Computed values

Crystal & Symmetry & Theory & Result \\
\hline
Ba4NI3Cl2 & P1 & r²SCAN+rVV10 & cell volume (Z = 1) 382.0 Å³ \\
TiMo7 & P2/m & AM05 & cell volume (8 atoms) 122.8 Å³ \\